DFT results

Ni2InSb [Pmn21] by PET-MAD-S 1.6 (machine-learned potential) → unit cell volume 129.1 Å³, number of atoms in the cell 8
ScIrGa5 [P4/mmm] by PET-OMat-S (machine-learned potential) → unit cell volume 122.8 Å³, number of atoms in the cell 7
orthorhombic Au7Ni2In2 [Immm] by MACE-MPA-0 (machine-learned potential) → unit cell volume (Z = 2) 399.5 Å³, volume per atom 18.16 Å³
monoclinic InAl4N5 [P21] by r2SCAN → unit cell volume 450.4 Å³, number of formula units Z 4